| Compound | Symmetry | Theory | Volume of the unit cell (9 atoms) [Å³] | Volume per atom [Å³] |
|---|---|---|---|---|
| dititanium nitride (Ti2N) | P-31m, #162 | r²SCAN | 109.6 | 12.17 |